DFT results

According to r²SCAN+rVV10, ThPoO [P4/nmm, No. 129] has a CBM effective mass of 0.49 m_e.
At the r²SCAN+rVV10 level, the (101) surface of Cu2MgGeTe4 [I-42m] (ending in half a plane of Mg over Te) shows a surface formation energy of 0.6 J m-2.
According to r²SCAN+U, Ni₃Cr₂V(PO₄)₆ [R3, No. 146] has a volume of 12 Å³ per atom.
According to r²SCAN+rVV10, orthorhombic MgTe₂O₅(001) on tetragonal Sr₃SiO₅(100) has a work of separation of 1.53 J m-2, a shortest nearest-neighbor distance across the interface of 1.91 Å and an interfacial dipole energy of 1.37 eV.
At the r²SCAN+rVV10 shifted to the HSE06 gap level, Cs₂ScBr₅ [I4mm, No. 107] shows a zero-frequency electronic refractive index of 1.73, an optical dielectric constant of 3.00, a real part of the complex refractive index at 589 nm of 1.77, a birefringence Δn at long wavelengths of 0.017, a Δn at 589 nm of 0.019 and a νd of 28.
At the DFT-r2SCAN level, CaMg₂MnH₈ [P3̄m1, No. 164] shows a minimum Mn–H interatomic distance of 1.61 Å, a minimum Mg–H interatomic distance of 1.88 Å and a minimum Ca–H interatomic distance of 2.53 Å.
According to DFT-r2SCAN, BaSr3Au [Pm-3m] has an interband contribution to ε2 at 0.5 eV of 47, an interband contribution to ε2 at 0.75 eV of 40, an interband contribution to ε2 at 1 eV of 26, an interband contribution to ε2 at 1.25 eV of 14, an interband contribution to ε2 at 1.5 eV of 14 and an interband contribution to ε2 at 2 eV of 8.6.
At the DFT-r2SCAN level, BaCoIO6 [P312] shows an energy above the convex hull of 0.0 meV atom⁻¹, an E_coh of 4.18 eV/atom, a ρ of 5.39 g/cm^3 and an energy of formation including the spin-orbit interaction of -1.383 eV/atom.
According to DFT-r2SCAN, Ba4Ir2Ga3 [C2/m] has a magnetization of 0.027 T and a spin polarization at EF of 8 %.
At the PET-OMat-S (machine-learned potential) level, TiPd₂SiGe [I4mm, No. 107] shows a volume of 16 Å³ per atom.
At the DFT-r2SCAN level, TbFeSi [Pnma] shows a volume of 18 Å³ per atom.
According to DFT-HSE06, Ti₅Rh₃ [Im3̄m, No. 229] has a theoretical energy gap of 0.0 eV.
According to r²SCAN+rVV10, CsCaGaS3 [Cmcm] has an electron effective mass along [100] of 0.22 m_e, an electron effective mass along c of 0.62 m_e and a b-axis electron effective mass of 1.5 m_e.
According to r²SCAN+rVV10, non-crystalline SiB₀.₁₈₆C₀.₂₄₃ (2.314 g/cc) (remark: a learned potential made the glass; this method failed its lab check; its conductivities tend to be low) has a thermal conductivity (Allen-Feldman, 600 K) of 0.840 W/m-K.
According to r²SCAN+rVV10, the point defect v_{W}× in Ta₂W₂O₁₁ [R3̄m, No. 166] (under tungsten-rich conditions) has an E_f of 12.6 eV.
According to DFT-r2SCAN, TaNb2Ge6 [C222] has a volume-normalised absorption cross-section of a small spherical particle in water over 400–700 nm of 7.5 μm²/μm³ and a volume-normalised absorption cross-section of a small spherical particle in water over 700–1350 nm of 3.4 μm²/μm³.